Simulation summary

compound & space group & functional & result \\
\hline
Co3Nb2Ni3 & Pmmm & DFT (r2SCAN) & niobium electric field gradient (V_zz) 0.34 ×10²¹ V/m²; Nb-site field-gradient asymmetry parameter 0.89; Nb quadrupolar coupling constant C_Q (absolute value) 2.67 MHz; highest-frequency Nb NQR line 0.414 MHz \\
BiSe8Tl4Y3 & R-3m & r2SCAN+rVV10 & yttrium electric field gradient (V_zz) 0.90 ×10²¹ V/m²; Y-site field-gradient asymmetry parameter 0.51; bismuth electric field gradient (V_zz) -6.39 ×10²¹ V/m²; Bi-site field-gradient asymmetry parameter 0.00; Bi quadrupolar coupling constant C_Q (absolute value) 65.2 MHz; highest-frequency Bi NQR line 10.9 MHz \\
Mn3Co2 & R-3m & DFT (r2SCAN) & cobalt electric field gradient (V_zz) 0.58 ×10²¹ V/m²; Co-site field-gradient asymmetry parameter 0.01; Co quadrupolar coupling constant C_Q (absolute value) 5.91 MHz; highest-frequency Co NQR line 1.27 MHz \\
CeTlZn & P63/mmc & DFT (r2SCAN) & zinc electric field gradient (V_zz) 5.73 ×10²¹ V/m²; Zn-site field-gradient asymmetry parameter 0.03; Zn quadrupolar coupling constant C_Q (absolute value) 16.9 MHz; highest-frequency Zn NQR line 5.07 MHz; thallium electric field gradient (V_zz) 10.9 ×10²¹ V/m²; Tl-site field-gradient asymmetry parameter 0.06 \\
AgAlLa2Te5 & Cmc21 & r2SCAN+rVV10 & silver electric field gradient (V_zz) 2.75 ×10²¹ V/m²; Ag-site field-gradient asymmetry parameter 0.37; aluminum electric field gradient (V_zz) -0.75 ×10²¹ V/m²; Al-site field-gradient asymmetry parameter 0.85; Al quadrupolar coupling constant C_Q (absolute value) 2.64 MHz; highest-frequency Al NQR line 0.717 MHz \\
Au5Bi2Ge & Cm & DFT (r2SCAN) & germanium electric field gradient (V_zz) 4.78 ×10²¹ V/m²; Ge-site field-gradient asymmetry parameter 0.32; Ge quadrupolar coupling constant C_Q (absolute value) 22.6 MHz; highest-frequency Ge NQR line 3.74 MHz; bismuth electric field gradient (V_zz) 18.2 ×10²¹ V/m²; Bi-site field-gradient asymmetry parameter 0.53 \\
Cs2HIS & P21/m & r2SCAN+rVV10 & hydrogen electric field gradient (V_zz) 2.21 ×10²¹ V/m²; H-site field-gradient asymmetry parameter 0.02; H quadrupolar coupling constant C_Q (absolute value) 0.153 MHz; highest-frequency H NQR line 0.115 MHz; sulfur electric field gradient (V_zz) 18.6 ×10²¹ V/m²; S-site field-gradient asymmetry parameter 0.01 \\
As2BaCu4 & R-3m & DFT (r2SCAN) & barium electric field gradient (V_zz) -9.44 ×10²¹ V/m²; Ba-site field-gradient asymmetry parameter 0.00; Ba quadrupolar coupling constant C_Q (absolute value) 53.9 MHz; highest-frequency Ba NQR line 26.9 MHz; arsenic electric field gradient (V_zz) -1.24 ×10²¹ V/m²; As-site field-gradient asymmetry parameter 0.00 \\